hexagonal Ag3BaTe3 [P6_3/m, hexagonal] was studied in r²SCAN+rVV10, where its calculated energy gap equals 0.0 eV.
ZnNiF6 [R-3] was studied in r²SCAN+rVV10, where its mean atomic volume equals 11 Å^3/atom.